| Formula | Space group | Functional | Strongest Raman line [cm-1] | Strongest Raman line percent of area | Strongest Raman line efficiency [×10⁻⁹ per cm per sr] | Total Raman efficiency [×10⁻⁹ per cm per sr] | Mean electronic permittivity |
|---|---|---|---|---|---|---|---|
| Y₂WO₆ (yttrium oxytungstate) | P2/c, no. 13 | r²SCAN | 834 | 32 | 290 | 920 | 4.48 |
| MgInGaSe4 | I-4 | r²SCAN+rVV10 and r²SCAN | 128 | 46 | 1900 | 4200 | 5.80 |
| Li₄Be₃(PO₄)₃Br sodalite | - | r²SCAN | 1008 | 49 | 31 | 63 | 2.47 |
| Mg3ZnSe4 | P-43m | r²SCAN+rVV10 and r²SCAN | 77 | 55 | 34 | 61 | 4.70 |